Computed values

With MS0, we obtain for MgZrNi (P-62m) a calculated energy band gap of 0.0 eV.

With r2SCAN, we obtain for Rb3AgBe2F8 (P-3m1) a hole effective mass mh* in the (001) plane of 41 m_e.